{"formula": "TiW8", "sg": "I4/mmm", "xc": "r²SCAN", "unit cell volume (18 atoms) [Å³]": 286.5}
{"formula": "Na2TaNbO6", "sg": "R3", "xc": "SevenNet-0 (machine-learned potential)", "volume of the conventional unit cell (hexagonal axes) [Å³]": 371.7, "number of formula units Z": 3, "volume per atom [Å³]": 12.39}
{"formula": "CuNi5Ag6Al4", "sg": "Fmm2", "xc": "EAM (force field)", "volume of the unit cell (Z = 4) [Å³]": 970.4}
{"formula": "Hg2SnSiP4", "sg": "Ama2", "xc": "r²SCAN", "unit cell volume [Å³]": 748.2, "number of formula units Z": 4}
{"formula": "TiCoAg2", "sg": "P4mm", "xc": "PET-OMat-S (machine-learned potential)", "cell volume (Z = 1) [Å³]": 63.17}
{"formula": "NbAgCo2Ni2", "sg": "Imm2", "xc": "GGA-PBEsol", "volume of the conventional unit cell (Z = 2) [Å³]": 146.5}
{"formula": "W5SiN6", "sg": "P3m1", "xc": "HISS+SOC", "cell volume (Z = 1) [Å³]": 132.1}
{"formula": "Sr2AsBr", "sg": "R-3m", "xc": "BEEF-vdW", "unit-cell volume (hexagonal axes, 12 atoms) [Å³]": 415.0}
{"formula": "AlTi15O32", "sg": "Cmmm", "xc": "r²SCAN", "volume of the unit cell [Å³]": 990.7, "number of atoms in the cell": 96}
{"formula": "Sr3OTe2", "sg": "C2/c", "xc": "r²SCAN", "unit cell volume [Å³]": 1541, "number of atoms in the cell": 48}
{"formula": "AuHg3", "sg": "Pm-3n", "xc": "GGA-PBE", "unit cell volume [Å³]": 185.5, "number of formula units Z": 2}
{"formula": "Y4IrTe3", "sg": "I4/mmm", "xc": "r²SCAN", "unit cell volume [Å³]": 896.7, "number of atoms in the cell": 32}
{"formula": "La2InTe", "sg": "Cmcm", "xc": "r2SCAN+rVV10", "volume of the conventional unit cell [Å³]": 533.3, "number of formula units Z": 4, "volume per atom [Å³]": 33.33}
{"formula": "CaPtSn2Si", "sg": "I4mm", "xc": "r²SCAN", "volume of the conventional unit cell (10 atoms) [Å³]": 226.0}
{"formula": "Ac2SeS2", "sg": "P-3m1", "xc": "r2SCAN+D4", "conventional cell volume [Å³]": 152.0, "number of atoms in the cell": 5}
{"formula": "Sc2HCl", "sg": "P3m1", "xc": "BEEF-vdW", "unit-cell volume [Å³]": 67.20, "number of atoms in the cell": 4}
{"formula": "CaTiCl5", "sg": "C2/c", "xc": "r²SCAN", "cell volume [Å³]": 752.0, "number of formula units Z": 4}
{"formula": "Mo", "sg": "Im-3m", "xc": "GGA-PBE", "cell volume [Å³]": 31.82, "number of atoms in the cell": 2}
{"formula": "RbBiSe2", "sg": "R-3m", "xc": "MACE-MPA-0 (machine-learned potential)", "unit cell volume (hexagonal axes) [Å³]": 397.0, "number of formula units Z": 3}
{"formula": "Rh3Sn4", "sg": "Pnma", "xc": "r²SCAN", "unit cell volume [Å³]": 544.6, "number of atoms in the cell": 28, "volume per atom [Å³]": 19.45}
{"formula": "AcAlO3", "sg": "Pm-3m", "xc": "r²SCAN", "unit-cell volume (5 atoms) [Å³]": 57.55}
{"formula": "Ti2Si3C3Sn2", "sg": "R3m", "xc": "PET-OMat-S (machine-learned potential)", "unit-cell volume (hexagonal axes) [Å³]": 471.6, "number of formula units Z": 3, "volume per atom [Å³]": 15.72}
{"formula": "AgCuSb", "sg": "F-43m", "xc": "BEEF-vdW", "unit cell volume (12 atoms) [Å³]": 248.1}
{"formula": "GePb4C", "sg": "Cm", "xc": "DFT-LDA", "unit cell volume (Z = 2) [Å³]": 323.6}